Crystal & Symmetry & Functional & Result \\
\hline
Co₂Pt₂NiAl₅ & #38 & HSE12 & unit cell volume 259.4 Å³; number of formula units Z 2 \\
YNb₂Pd₉ & #139 & r2SCAN & unit cell volume (24 atoms) 383.8 Å³ \\
NiAs-type manganese antimonide & #194 & PBE & unit cell volume 81.24 Å³; number of formula units Z 2 \\
LaSeS & P21/c & r2SCAN & unit cell volume (Z = 4) 295.7 Å³; volume per atom 24.64 Å³ \\
LiAlO₂ (lithium aluminum oxide) & #166 & r2SCAN & unit cell volume (hexagonal axes, Z = 3) 116.5 Å³ \\
CaZrO₂F₂ & #160 & PBEsol & unit cell volume (hexagonal axes, Z = 3) 219.2 Å³; volume per atom 12.18 Å³ \\
RaB2S4 & I422 & r²SCAN+rVV10 & unit cell volume (14 atoms) 312.1 Å³ \\
BiSbAsP & #1 & PBEsol & unit cell volume (8 atoms) 200.4 Å³; volume per atom 25.06 Å³ \\
Ga2AlB2P5 & R3m & r²SCAN0+SOC & unit cell volume (hexagonal axes, 30 atoms) 498.2 Å³ \\
Fe₆GeSi & #123 & PET-OMat-S (machine-learned potential) & unit cell volume 93.63 Å³; number of atoms in the cell 8 \\
Li5ReN4 & Pmmn & PBE & unit cell volume (20 atoms) 219.0 Å³ \\
Zn10PbSn & I41/amd & r2SCAN & unit cell volume (Z = 4) 827.0 Å³ \\
CdS & P63/mmc & PBE+D3(BJ) & unit cell volume (4 atoms) 80.69 Å³; volume per atom 20.17 Å³ \\
Ba₂Mn₂Rh₂As₃P & #5 & PET-OMat-S (machine-learned potential) & unit cell volume 422.2 Å³; number of atoms in the cell 20 \\
ErMn₂Ge₂ & #139 & r2SCAN & unit cell volume (10 atoms) 177.8 Å³ \\
C14H14Cl2N2OZn & P-1 & HSE06+D3 & unit cell volume 737.4 Å³; number of atoms in the cell 68; volume per atom 10.84 Å³ \\
MgCrN₂ & #166 & r2SCAN & unit cell volume (hexagonal axes, 12 atoms) 110.3 Å³; volume per atom 9.190 Å³ \\
CaLu₂Ru & #123 & HSE06 & unit cell volume (Z = 1) 108.0 Å³ \\
LiTa3O8 & P21/c & SevenNet-0+D3(BJ) (machine-learned potential) & unit cell volume 553.7 Å³; number of atoms in the cell 48; volume per atom 11.54 Å³ \\
CaGa₂GeTe & #186 & PET-MAD-S 1.6 (machine-learned potential) & unit cell volume 262.0 Å³; number of atoms in the cell 10 \\
ScGe & Cmcm & HSE06 & unit cell volume 152.2 Å³; number of formula units Z 4; volume per atom 19.02 Å³ \\
RhNi₃Al₄ & #123 & HSE06 & unit cell volume (Z = 1) 97.17 Å³ \\
In₄TeSeS₂ & #156 & PET-MAD-S 1.6+D3(BJ) (machine-learned potential) & unit cell volume (8 atoms) 232.2 Å³; volume per atom 29.02 Å³ \\
half-Heusler yttrium palladium bismuthide & - & PBEsol & unit cell volume (Z = 4) 291.0 Å³ \\
Sr3TiTcO7 & I4mm & r²SCAN+U & unit cell volume 315.1 Å³; number of atoms in the cell 24 \\
inverse perovskite Ba₃PbO & #221 & revPBE+D3(BJ) & unit cell volume 168.9 Å³; number of atoms in the cell 5; volume per atom 33.77 Å³ \\
Gd₃Pt₄Se & #123 & r2SCAN & unit cell volume 170.4 Å³; number of atoms in the cell 8 \\
TiW₃Fe₈ & #156 & PET-OMat-S (machine-learned potential) & unit cell volume (Z = 1) 146.7 Å³; volume per atom 12.23 Å³ \\
Na₄MnN₂S & #123 & r2SCAN & unit cell volume 120.6 Å³; number of atoms in the cell 8; volume per atom 15.07 Å³ \\
Sb₂TaReO₈ & #82 & SevenNet-l3i5 (machine-learned potential) & unit cell volume (Z = 2) 312.2 Å³ \\
AlVC₂ & #186 & PBEsol & unit cell volume 92.44 Å³; number of atoms in the cell 8 \\
InZrTe₂ & #166 & r2SCAN & unit cell volume (hexagonal axes) 357.2 Å³; number of formula units Z 3 \\